Computed values

Task: estimate the r2SCAN+U result for Cu13Mg3Co4Pt3Rh3O26 in R3.
Answer: crystal density 7.05 g/cm3 and energy relative to competing phases 48 meV per atom

Task: estimate the DFT-r2SCAN result for hexagonal Y6NiAs2 in P-62m, #189.
Answer: magnetization M 0.50 Bohr magnetons per atom

Task: estimate the r2SCAN+rVV10 with HSE06 band edges result for the CdBr2(0001) [4H polytype]/TlInSe2(100) heterojunction.
Answer: valence band offset of CdBr2 with respect to TlInSe2 -2.16 eV and conduction band offset of CdBr2 with respect to TlInSe2 0.780 eV

Task: estimate the DFT-r2SCAN result for hexagonal SrNbON in P6_3mc, #186.
Answer: modulus of elasticity in shear 119 GPa and Young's modulus 295 GPa

Task: estimate the r2SCAN+rVV10 result for hexagonal Cd(OH)Cl in P6_3mc, #186.
Answer: average Bader charge of Cd 1.31 e, average Bader charge of O -1.22 e, average Bader charge of H 0.59 e and average Bader charge of Cl -0.68 e

Task: estimate the DFT-r2SCAN result for trigonal LiMg3Rh2 in P-3m1, #164.
Answer: average Bader charge of Li 0.83 e, average Bader charge of Mg 1.49 e and average Bader charge of Rh -2.65 e

Q: What does r2SCAN+rVV10 give for orthorhombic UO2(OH)2 in Cmce, #64?
A: The modulus of elasticity in shear is 29.5 GPa, the Young's modulus is 77.0 GPa, the ν is 0.31, the crystal density is 6.87 g/cm3, the modulus of hydrostatic compression is 64.9 GPa and the universal anisotropy index (5G_V/G_R + K_V/K_R − 6) is 3.8.
Experiment gives UO2(OH)2 (Cmce) a density of 6.73 g/cm³ (α).

Q: What does r2SCAN + SOC give for p-type transport in cubic BAs in F-43m, #216?
A: The S at carrier concentration 1e+18 cm⁻³ and T = 300 K is 426 μV/K, the S at carrier concentration 1e+19 cm⁻³ and T = 300 K is 237 μV/K, the S at carrier concentration 1e+20 cm⁻³ and T = 300 K is 96 μV/K and the S at carrier concentration 1e+21 cm⁻³ and T = 300 K is 31 μV/K.